With r2SCAN+U and HSE06, we obtain for NiFeGaO4 (space group P4122) a largest shear thickness coupling k2 of 0.0 %, a largest clamped film e31f of 0.00 C/m² and a largest harvesting figure of 0 GPa.
With r2SCAN+rVV10 with HSE06 band edges, we obtain for Sr incorporated on the Ag sublattice in orthorhombic Rb2AgNbS4 (space group Fddd, No. 70) (in the growth environment that most promotes this defect) (remark: further charges may be stable) a formation energy with Fermi level in mid gap of 2.34 eV.